Ba2Ag4Sn3Sb [P-4m2] / r2SCAN / volume: 27 Å³ per atom
Ru2Ga3 [I4/mmm] / PBEsol / lowest optical phonon at the zone centre (negative if imaginary): 111.4 cm⁻¹ / resistivity from phonons at 300 K (in the basal plane): 18.43 μΩ cm / resistivity from phonons at 300 K (along c): 42.43 μΩ cm / electron-phonon coupling constant λ: 0.433 / electrons' mean free path at 300 K: 6.739 nm
Ba3SbP [Cmmm] / HSE06 / theoretical band gap: 0.3 eV
WAg7 [I4/mmm, #139] / PET-OMat-S (machine-learned potential) / lowest optical phonon at the zone centre (negative if imaginary): 81.17 cm⁻¹